{"formula": "AcSbOSe2", "sg": "P4/nmm, tetragonal", "xc": "r2SCAN+rVV10", "n(Sb 5p) per atom summed over filled states": 2.2, "occupied Sb 5p band center relative to the valence band maximum [eV]": -3.55, "n(O 2p) per atom summed over filled states": 4.6, "occupied O 2p band center relative to the valence band maximum [eV]": -2.56, "n(Se 4p) per atom summed over filled states": 4.5, "occupied Se 4p band center relative to the valence band maximum [eV]": -2.36}
{"formula": "Ag2Sn2Te3", "sg": "P21/c, monoclinic", "xc": "r2SCAN+rVV10", "crystal density [g cm⁻³]": 6.85, "energy above the lowest-energy combination of other phases [meV atom⁻¹]": 103, "cohesive energy [eV atom⁻¹]": 3.07, "total density of states (TDOS) at EF [per eV per atom]": 0.05}
{"formula": "C7H4OBr2", "sg": "P21/m, monoclinic", "xc": "r2SCAN+rVV10 shifted to the HSE06 gap", "index of refraction at 589 nm along a principal axis tilted 35° from a": 1.63, "refractive index for 589 nm light polarised parallel to the b-axis": 2.33, "refractive index at 589 nm at 30° to the c axis": 2.42}
{"formula": "SmPd2Ge2", "sg": "I4/mmm, tetragonal", "xc": "DFT (r2SCAN)", "L* value": 72, "CIE a*": 6, "color parameter b*": 7, "metric chroma C*ab": 10}
{"formula": "CoNi2Pt6", "sg": "Fmmm", "xc": "DFT (r2SCAN)", "computed VBM–CBM gap [eV]": 0.00}
{"formula": "(11-2) Ni2Rh3 surface", "sg": "C2/m, monoclinic", "xc": "DFT (r2SCAN)", "E_ads(H) from r2SCAN [eV]": -0.60, "adsorption energy of CO calculated with the r²SCAN functional [eV]": -2.041, "r²SCAN adsorption energy difference ΔE_H − ΔE_CO [eV]": 1.44}
{"formula": "Na2BeF4", "sg": "P21/c", "xc": "hybrid DFT (HSE06)", "computed VBM–CBM gap [eV]": 9.21}
{"formula": "K2NiTeO6", "sg": "R3, rhombohedral", "xc": "r2SCAN+U shifted to the HSE06 gap", "absorption threshold for vertical transitions at α = 1 μm⁻¹ [eV]": 3.15, "computed E_onset − Eg [eV]": 0.05, "absorption threshold for vertical transitions at α = 10 μm⁻¹ [eV]": 3.31, "direct absorption coefficient at 589 nm [per μm]": 0.00, "ideal solar conversion efficiency of a 0.5 micron thick PV cell without phonon-assisted absorption [%]": 3.0}